Calculated properties

Q: What does PBEsol+DMFT give for Ru$_{3}$Ge$_{4}$ in R-3m?
A: The Sommerfeld constant is 8.785 mJ/(mol K²).

Task: estimate the PBEsol+DMFT result for VTe$_{3}$ in Cmcm (2 GPa).
Answer: Sommerfeld constant 5.824 mJ/(mol K²)